Calculated properties

Crystal, Space group, Method, Result
trigonal GaSiCN, No. 156, r²SCAN, cell volume V (Z = 1) 43.12 Å³
cubic SrCaAgBi, No. 216, PBEsol, cell volume V 463.2 Å³; number of formula units Z 4; volume per atom 28.95 Å³